DFT results

## LuZrSb in #139
r2SCAN results
density: 8.81 g/cm³
cohesive energy: 5.03 eV/atom
states at Fermi level: 0.89 per eV per atom

## Sc2TcZn3 in #166
r2SCAN results
density: 6.48 g/cm³
cohesive energy: 3.49 eV/atom
states at Fermi level: 0.491 per eV per atom

## CaAl2Si2-type BaMg2As2 in P-3m1
PBE results
remark: doubtful: the cell isn't fully relaxed
volume: 27 Å³/atom

## BaNbTe3 in #194
r²SCAN, from the optical spectrum results
plasma energy of the free electrons: 2.10 eV

## barium oxide (BaO) in #160
r2SCAN results
electronic permittivity by r2SCAN: 3.88
lab value: BaO (rocksalt, Fm-3m): electronic permittivity = 3.83

## V2MoO6 in #14
r²SCAN+U results
calculated least direct gap: 0.11 eV

## NaTlBi2Se4 in R-3m
r2SCAN results
volume: 29 Å³/atom

## sodium fluoroborate (NaBF4) in #82
PBE results
shear modulus: 1 GPa
Young's modulus: 2 GPa

## 1T-CrTe2 in P-3m1, sheet, 4 layers
rVV10 results
cleavage energy: 0.6 J/m2

## InNbS2 in #187
r2SCAN results
density: 5.60 g/cm³
energy above competing phases: 38 meV/atom
cohesive energy: 4.69 eV/atom
states at Fermi level: 0.40 per eV per atom

## HfPd in P4/mmm
r2SCAN results
magnetic moment: 0.0 μB/atom

## In3GaSe4 in Cm, sheet, 1 layer
PBE+D3(BJ) results
cleavage energy: 0.3 J/m2

## Na2FeCl4 in #65
r²SCAN+rVV10 results
density: 2.50 g/cm³
cohesive energy: 3.49 eV/atom

## zinc-blende indium arsenide
r²SCAN+rVV10 results
magnetic moment: 0.0 μB/atom

## beryllium metaphosphate (BeP2O6) in #122
DD-r²SCANH results
calculated band gap: 11.1 eV

## CsCdAs in #198
PBE results
magnetic moment: 0.0 μB/atom